Calculated properties

According to TM, CeFe2Al3 (P6/mmm) (remark: doubtful) has a density of states within about 0.4 eV of the Fermi energy of 1.345 states/eV per atom and a maximum local spin moment of 1.935 μB.
At the optB88-vdW level, Y2Pd5Cu5 (Pmmm) shows a density of states within about 0.4 eV of the Fermi energy of 0.330 states/eV per atom.
At the r²SCAN level, a substitutional Nb impurity at the Ta site (site 4 of 4) in a sheet of Ta4WSe10 (on 1 of 8 sublattice sites) shows a density of states within about 0.4 eV of the Fermi energy of 0.421 states/eV per atom.
At the LDA level, AuNa3 (I4/mmm) shows a density of states within about 0.4 eV of the Fermi energy of 0.287 states/eV per atom.